Computed values

[r2SCAN] CTGS (TaGa3Ca3Si2O14) (remark: signs depend on the cell's orientation): piezoelectric charge coefficient d11 = -2.7 pC/N, piezoelectric charge coefficient d14 = -38.0 pC/N; vs experiment: piezoelectric coefficient d14 = 4.8 pC/N (langasite type, single crystal, 290 K)
[r2SCAN+rVV10] K2PtCl6 (100)/HfO2 (001) [Pbca] interface: ideal work of separation (W_sep) = 0.35 J/m², shortest nearest-neighbor distance across the interface = 2.53 Å, interface dipole = -2.06 eV